Calculated properties

Crystal, Space group, Method, Result
NaAg4Sb2, "R-3m, No. 166", PET-OMat-S (machine-learned potential), "unit cell volume (hexagonal axes, Z = 3) 493.3 Å³; volume per atom 23.49 Å³"
α-MoSi2, I4/mmm, DFT-PBEsol, volume of the conventional unit cell 79.87 Å³; number of formula units Z 2
AgPtCu6, "P-6m2, No. 187", DFT-PBEsol, volume of the conventional unit cell 100.1 Å³; number of formula units Z 1
Rh2CuSn2, "Pmma, No. 51", DFT-r2SCAN, unit cell volume 171.5 Å³; number of formula units Z 2